crystal, symmetry, system, method, remark, result, observed
(100) LiCaBi surface, #62, 7.7 Å thin film, HSE12s, -, surface ionisation energy 3.9 eV, -
CuNpCl5, C2/c, -, r2SCAN+rVV10 shifted to the HSE06 gap, -, refractive index n (λ → ∞) 2.10; high-frequency dielectric constant 4.40; refractive index at 589 nm 2.77; birefringence Δn at long wavelengths 0.199; 589 nm birefringence 1.546; energy at which direct absorption first reaches 1 per micrometre 1.88 eV, -
(110) MnPd2In surface, #225, 8.9 Å thin film, DFT (PBEsol), -, E_surf 1.3 J m⁻², -
CaMg2ZnF8, Cmmm, -, r2SCAN meta-GGA, -, non-SOC r2SCAN band gap 6.48 eV, -
SnSi4C, #8, -, DFT (PBEsol), -, calculated electronic band gap 0.0 eV, -
Na2MnSnTe4, #81, -, r2SCAN meta-GGA, doubtful: it relaxed to a cell whose proportions differ from the given one's by over 8%, electron band mass 1.29 m₀, -
Er2(SO4)3, Pbcn, -, r2SCAN meta-GGA, -, formation energy -2.3 eV per atom, -
La2CoGaO6, Pmma, -, r2SCAN+rVV10, -, magnetic moment per atom 0.0 μB/atom, -
Ti3Nb9AlSb3, #146, -, r2SCAN+rVV10, -, cell volume per atom 18 Å^3/atom, -
GaAl3O6, #148, at a temperature of 300 K, r2SCAN meta-GGA, -, phononic part of the thermal conductivity for heat flow along the crystallographic a axis 17 W/mK; κL along b 17 W/mK; phonon thermal conductivity parallel to c 19 W/mK, -
MgCd3Te4, #38, "V_Cd center, 2a site at x = 0, y = 0, z = 0.5, growth conditions giving the lowest defect formation energy", r2SCAN+rVV10 with HSE06 band edges, further charges may be stable, formation energy at the VBM for charge state +2 1.61 eV; formation energy at the VBM for charge state 0 2.05 eV; formation energy at the VBM for charge state -1 2.40 eV; formation energy at the VBM for charge state -2 3.22 eV, -
NbCoIr, #194, -, r2SCAN + spin-orbit coupling, -, MCA constant 1.98 MJ/m³; magnetocrystalline energy 0.52 meV per magnetic atom, -
V6RuSi, #200, -, r2SCAN meta-GGA, -, mean Bader charge on vanadium atoms 0.58 e; mean Bader charge on ruthenium atoms -2.02 e; mean Bader charge on silicon atoms -1.45 e, -
Y3AgGa2, #164, -, r2SCAN meta-GGA, -, formation energy -0.6 eV per atom, -
CsCdAuS2, #67, -, r2SCAN+rVV10, -, calculated Eg (direct) 2.74 eV; bandgap calculated with spin–orbit coupling (SOC) 2.39 eV, CsCdAuS2 (phase not stated): band gap = 3.0 eV
LiCuO2, #12, -, r2SCAN meta-GGA, -, electron band mass 0.93 m₀, -